## Cu2Y2O2SeS in #99, hole transport
HSE06+SOC results
maximum PF/τ at 300 K: 13 ×10¹⁰ W/(m K² s)
maximum PF/τ at 600 K: 34 ×10¹⁰ W/(m K² s)
maximum PF/τ at 900 K: 51 ×10¹⁰ W/(m K² s)

## cubic Ni(110) with a tetragonal Ta5Si3(110) overlayer
r2SCAN+rVV10 results
interfacial work of separation: 5.51 J/m2
shortest interatomic distance across the interface: 2.24 angstrom
contact potential difference: -0.26 eV

## C26H8F2N4S4 in P-1
r2SCAN+rVV10 results
electron effective mass m*: 1.60 m_0

## RbKV2O6 in C2/c
r2SCAN results
Rb 4p PDOS per atom integrated over occupied states: 6.0
band center ε_4p − E_VBM of occupied Rb states: -8.27 eV
K 3p PDOS per atom integrated over occupied states: 6.0
band center ε_3p − E_VBM of occupied K states: -11.13 eV
V 3d PDOS per atom integrated over occupied states: 3.0
band center ε_3d − E_VBM of occupied V states: -2.80 eV

## TiPb2CsCl8 in #2
r2SCAN+U+rVV10 results
width of the fully spin-polarized energy window below the VBM: 1.25 eV
energy of the other spin channel's band edge above the conduction band minimum: 0.54 eV

## SnBaS3 in #62
r2SCAN results
r2SCAN-calculated gap in the absence of spin-orbit effects: 1.17 eV

## Bi7TaH2 in #12
r2SCAN results
cell volume per atom: 29.5 Å³/atom

## K2SrCdBiSb in Pmc21
r2SCAN+rVV10 results
me* along a: 0.064 m_0
electron effective mass me* along the c direction: 0.093 m_0
electron mass parallel to the b-axis: 0.13 m_0